With the Bethe-Salpeter equation for an X-ray absorption spectrum (on r2SCAN's bands), we obtain for monoclinic ZnN2H4Te (space group P21) a BSE absorption cross-section at the first N K-edge peak of 3.97 Mb.